DFT-r2SCAN predicts that MgTi2MnRh2Al2 (P-4m2) has an elastic constant (C11) of 261 GPa, an elastic constant (C12) of 45.1 GPa, an elastic constant (C13) of 120 GPa, an elastic constant (C33) of 190 GPa, an elastic constant (C44) of 105 GPa and an elastic constant (C66) of 27.1 GPa.
DFT-PBEsol predicts that Rb2LuScS4 (P2/m) has a lowest optical phonon at the zone centre (negative if imaginary) of 65.48 cm⁻¹, a mean electronic relative permittivity of 5.527 and a long-wavelength refractive index (mean over directions) of 2.351.
DFT-PBEsol gives Rb2HOBr (P2_1/m) ([001] axis strained by +1%, remaining dimensions unchanged) an energy relative to the unstrained cell of 0.246 meV/atom and a uniaxial stress, positive in tension of 0.305 GPa.
DFT-r2SCAN gives AgMg2AlSe4 (I-42m) a refractive indices for light polarised (across c) of 2.269 and a refractive indices for light polarised (along c) of 2.211.
DFT-r2SCAN predicts that Au2CdSnS3Se (Cm) has an energy of formation of -0.31 eV/atom.
DFT-r2SCAN predicts that Hf6C2N3 (P-31m) has a plasma frequency of 3.07 eV, a rms Fermi velocity of 4.44 ×10⁵ m/s, a resistivity times mean free path of 25.4 ×10⁻¹⁶ Ω m², a lowest plasma frequency of 2.88 eV, a highest plasma frequency of 3.43 eV and a resistivity times mean free path along best axis of 20.2 ×10⁻¹⁶ Ω m².
DFT-r2SCAN gives LaSiAs3 (Pbca) an interband ε2 (3 eV) of 10 and an interband ε2 (5 eV) of 12.
DD-RSH-CAM predicts that bismuth on the oxygen site (BiO) in anti-K2NiF4-type Ca4Bi2O has a transition level above valence band (0/-1) of 1.12 eV and a transition level below conduction band (0/-1) of 0.43 eV.
r2SCAN+SOC gives Ba3Zr2S7 (I4/mmm) (remark: The undoped crystal's own electrons and holes change the coefficient by 10 μV/K or more up to 10¹⁸ per cm³ at 600 K and up to 10¹⁹ at 900 K, and the second set's often at heavier doping and lower temperature too. Those values, of which some even have their sign reversed, hang on the gap, and on giving electrons and holes the same relaxation time. r2SCAN usually makes a gap too narrow. HSE06 gives these bands a gap of 1.24 eV) a undoped conductivity over relaxation time (a, 600 K) of 0.0074 ×10¹⁸ per Ω m s, a undoped conductivity over relaxation time (a, 900 K) of 0.18 ×10¹⁸ per Ω m s, a undoped conductivity over relaxation time (c, 600 K) of 0.00077 ×10¹⁸ per Ω m s and a undoped conductivity over relaxation time (c, 900 K) of 0.012 ×10¹⁸ per Ω m s.
DFT-r2SCAN predicts that Zr2PdAu3Al2 (P3m1) has a states at the Fermi level per eV per atom of its element (Zr 4d) of 1.00, a states at the Fermi level per eV per atom of its element (Pd 4d) of 0.29, a states at the Fermi level per eV per atom of its element (Au 5d) of 0.14 and a states at the Fermi level per eV per atom of its element (Al 3p) of 0.43.
DFT-r2SCAN predicts that YSeF (P21/m) has a hole Frohlich coupling of 2.16, a hole polaron binding of 80 meV, a hole polaron mass of 1.0 m_e and a mean longitudinal polar phonon of 36 meV.
DFT-r2SCAN predicts that Mg2Rh2Zn (P4/mbm) has a unscreened plasma energy of free electrons of 2.96 eV, a least unscreened plasma energy over polarisations of 2.18 eV, a lowest plasmon of 13.55 eV, a plasmonic quality −ε1/ε2 at 633 nm of 0.11, a sunlight absorbed by an opaque piece of 43 % and a daylight through a 10 nm film of 31 %.
DFT-r2SCAN predicts that WMnP (P2_1/m) has a net moment of 0.00 μB/atom.
r2SCAN+rVV10 predicts that a neutral Te vacancy in hexagonal GeSb4Te7 (P-3m1) (site 2c at 0 0 0.22, Te-rich) has a unrelaxed formation energy of 1.77 eV and a change of net moment of 0.0 μB.
r2SCAN+rVV10 gives the MoB2 (10-14)/KLaO2 (10-14) interface a shortest distance across of 1.98 Å and an interface dipole of 3.39 eV.
DFT-r2SCAN gives Th2Co2Au (Cmmm) a plasma frequency of 4.08 eV, a rms Fermi velocity of 3.79 ×10⁵ m/s, a resistivity times mean free path of 12.4 ×10⁻¹⁶ Ω m², a lowest plasma frequency of 3.07 eV, a highest plasma frequency of 4.55 eV and a resistivity times mean free path along best axis of 10.0 ×10⁻¹⁶ Ω m².
r2SCAN+D3(BJ) predicts that Ca4H6BrCl (C2/m) (+1.5% biaxial strain in the (010) plane, other dimensions held) has a lowest optical phonon at the zone centre (negative if imaginary) of 97.05 cm⁻¹, a mean electronic relative permittivity of 4.255 and a long-wavelength refractive index (mean over directions) of 2.063.
DFT-HSE06 predicts that the 2p3/2 core orbital of magnesium in chalcopyrite magnesium silicon arsenide (I-42d) has a binding energy from the valence band top of 49.27 eV.
DFT-r2SCAN gives the interface between AuCu3 and H-terminated diamond (111) an interface energy of 0.10 J/m².
DFT-PBEsol gives Cd3Sn3Bi2AsSb3 (Cm) a bulk modulus of 40 GPa.
Meep, on r2SCAN with the gap of HSE06 predicts that ReGaSi (P4/nmm) has a wire-grid extinction ratio at 365 nm of 42.6 dB and a wire-grid transmittance at 365 nm of 48 %.
DFT-r2SCAN predicts that MnPt3 (I4/mmm) has a reflectance (450 nm) of 66 %, a reflectance (550 nm) of 65 %, a reflectance (633 nm) of 63 % and a reflectance (650 nm) of 63 %.
DFT-r2SCAN predicts that Sc2ZrNiIr2Al3 (Amm2) has a states at the Fermi level per eV per atom of its element (Sc 3d) of 0.73, a states at the Fermi level per eV per atom of its element (Zr 4d) of 0.92, a states at the Fermi level per eV per atom of its element (Ni 3d) of 0.48, a states at the Fermi level per eV per atom of its element (Ir 5d) of 0.44 and a states at the Fermi level per eV per atom of its element (Al 3p) of 0.52.
r2SCAN+SOC predicts that electrons in TiSnO4 (Cm) has a highest power factor over relaxation time (300 K) of 4.7 ×10¹⁰ W/(m K² s), a highest power factor over relaxation time (600 K) of 12 ×10¹⁰ W/(m K² s) and a highest power factor over relaxation time (900 K) of 17 ×10¹⁰ W/(m K² s).
r2SCAN+rVV10 gives monolayer α-In2Se3 (octahedral In down) supported on NbC (100) (remark: the sheet didn't stay whole) a unrelaxed work of separation of 0.968 J/m², a spacing of 2.86 Å, a work function of the contact of 3.68 eV and a change of vacuum level on adding the sheet of 0.153 eV.
DFT-r2SCAN gives Ba2Ca3Ag4 (P2_1/c) an energy of formation of -0.27 eV/atom.
the study of a defect (r2SCAN, against HSE06's band edges) predicts that a zinc interstitial (Zn_i) in Mg2GaSbN4 (Pmn2_1) has a defect's formation energy in mid-gap, under the growth that favours it of 2.48 eV and an interstitial's formation energy in mid-gap, from its element of 2.19 eV.
DFT-r2SCAN predicts that the (011) BaAgScSe2S surface (Cmcm) (Ag-terminated, with SeS beneath, from the bulk band edges) has a surface electron affinity of 3.73 eV.
r2SCAN+rVV10 gives Y4TeSe3 (Pm-3m) an interband ε2 (3 eV) of 1.2 and an interband ε2 (5 eV) of 6.9.
DFT-HSE06 gives B on Ge's site next to B on Si's site in zinc-blende SiGe (F-43m) (an ordered alloy) (remark: B_Si(-1) can rearrange into a lower defect) a binding energy (positive if they attract) (Fermi level at the valence band's top) of -0.92 eV, a binding energy (positive if they attract) (Fermi level at mid-gap) of -0.92 eV, a binding energy (positive if they attract) (Fermi level at the conduction band's bottom) of -0.92 eV and a binding energy (positive if they attract) (between neutral defects) of -0.92 eV.
DFT-r2SCAN gives Y3Co8Sn4 (P63mc) a states at Fermi level with spin-orbit coupling of 0.56 per eV per atom.
DFT-r2SCAN predicts that Li2La2Si3 (Cmcm) has a unscreened plasma energy of free electrons of 1.64 eV, a least unscreened plasma energy over polarisations of 1.17 eV, a lowest plasmon of 13.44 eV, a sunlight absorbed by an opaque piece of 53 %, a daylight through a 10 nm film of 25 % and a width of hyperbolic range of 0.00 eV.